Formula; Space group; Case; Theory; Result
intermetallic ZrNiRhAl; F-43m; -; DFT-r2SCAN; "E_above_hull 57 meV per atom; cohesive energy (E_coh) 5.63 eV atom⁻¹; density of states at the Fermi level 0.22 per eV per atom; band-structure Sommerfeld coefficient γ_band 2.08 mJ/(mol K²); density 7.76 g/cm³"
MoNbSeTe3; P3m1; fixed MoVSeTe3 cell; PBEsol+DMFT; γ_el 11.616 mJ/(mol K²)